First-principles data

Cl6 O1 Si2 (C2/c, no. 15) by r²SCAN+rVV10 => unit cell volume (36 atoms) 965.2 Å³
Rh1 Ru7 (Fm-3m, no. 225) by SevenNet-0 (machine-learned potential) => unit cell volume 446.7 Å³, number of formula units Z 4